First-principles data

When Sr2Ge(010) [Pnma] deposited on KNdTe2(0001) [R-3m] is calculated with r2SCAN+rVV10 with HSE06 band edges (remark: 4f levels left out), the band offset VBM(Sr2Ge) − VBM(KNdTe2) is 1.33 eV and the band offset CBM(Sr2Ge) − CBM(KNdTe2) is 0.52 eV.

We ran r²SCAN on Ir1 Si1 Zr1 (Pnma) and found that its temperature coefficient of resistivity at 300 K is 0.37 % per K, its electrical resistivity at 77 K is 16 uOhm cm, its electrical resistivity ρ at 300 K of a 8 nm wire oriented along the most favourable of the three axes is 88 uOhm cm, its current-weighted electron mean free path at 300 K is 2.0 nm, its τ_Drude (300 K) is 5.9 fs and its κe (Wiedemann–Franz, 300 K) is 7.5 W/m-K.

When Co5 Ga2 Y2 (R-3m) is calculated with r²SCAN, the number of 4p electrons per gallium atom in filled states is 2.5 and the occupied Ga 4p band centre relative to EF is -3.39 eV.

When MgB9N(0001) [R-3m] deposited on MgAl2O4(111) [Fd-3m] is calculated with r2SCAN+rVV10 with HSE06 band edges, the band offset VBM(MgB9N) − VBM(MgAl2O4) is 3.44 eV and the band offset CBM(MgB9N) − CBM(MgAl2O4) is -1.48 eV.

We ran r²SCAN on Mg1 Pd2 Sb2 Zr1 (I-42d) and found that its number of 5p electrons per antimony atom in filled states is 3.9 and its centre of gravity of the occupied Sb 5p states with respect to the top of the valence band is -3.61 eV.

We ran r²SCAN on Y2Zn5Al3 (Ibam) and found that its volume per atom is 18 Å3/atom.

We ran GGA-PBEsol on Pt1 Pu1 (Pm-3m) and found that its electronic DOS in a window of about ±0.2 eV centered on the Fermi energy is 3.716 states/eV per atom, its avg. Fermi velocity vF is 1.421 10⁵ m/s, its spin polarization ratio near the Fermi energy is 88.60 %, its highest spin moment of any atom is 4.898 μ_B and its energy relative to the Cmcm phase is 48.56 meV per atom.

We ran GGA-PBEsol on Pb4 S3 Se2 Sn1 (Imm2) (-3% biaxial strain in the (100) plane, other dimensions held) and found that its frequency of the lowest Γ-point optical mode (negative values denote imaginary frequencies) is -26.34 1/cm.

We ran r2SCAN+rVV10 on S2 Tb1 Tl1 (R-3m) (remark: without LO-TO splitting) and found that its highest Γ-point phonon frequency is 276 1/cm.

We ran r²SCAN on Al2 Au1 Ti3 (P4/mmm) and found that its net magnetic moment μ is 0.0 Bohr magnetons per atom.

When the point defect O_i^{×} in Ni1 O6 V2 (C2/c) (36-atom cell) is calculated with HSE06, the calculated maximum bandgap in the neighbourhood of the Fermi energy is 3.284 eV, the calculated gap between the highest occupied and lowest unoccupied levels is 3.284 eV, the net magnetic moment of the simulation cell (spin only) is 8 μ_B and the highest spin moment of any atom is 1.759 μ_B.

When Ag1 F7 In2 (R-3m) (-0.75% uniaxial strain along [0001]) is calculated with PET-OMAD-S (machine-learned potential), the strain energy per atom is 0.265 meV per atom and the uniaxial tensile stress (negative in compression) is -0.859 GPa.

We ran HSE06 on Ge1 I4 Rb1 Tl1 (I4mm) and found that its calculated minimum direct band gap is 1.17 eV, its calculated band gap with SOC is 1.04 eV and its calculated Eg^dir (with SOC) is 1.04 eV.

When Fe6 Ge6 Y1 (Cmcm) is calculated with r²SCAN, the 44 component of the elastic stiffness tensor in Voigt notation is 83.0 GPa, the 55 component of the elastic stiffness tensor in Voigt notation is 66.0 GPa and the 66 component of the elastic stiffness tensor in Voigt notation is 65.0 GPa.

When I-4 ZnAl2Te4(100) on P63/mmc InGaO3(11-20) is calculated with r2SCAN+rVV10, the work of separation is 0.357 J m⁻², the minimum atom–atom distance between film and substrate is 2.93 Å and the interfacial dipole shift is -0.408 eV.

We ran MS0 on the (110) surface of Hf3 Mg5 (P4/mmm) (4.4 Å film) and found that its work function φ is 3.5 eV.